First-principles data

Formula	Space group	Method	Unscreened Drude ħω_p [eV]	Minimum principal-axis bare plasma energy ħω_p,min [eV]	Lowest-energy plasmon [eV]	−ε_1/ε_2 at 633 nm	α_s (opaque sample) [%]	Luminous transmittance of a 10 nm thick film [%]
In₃Mg	P4/mmm	r2SCAN	8.59	7.78	11.23	2.5	10	15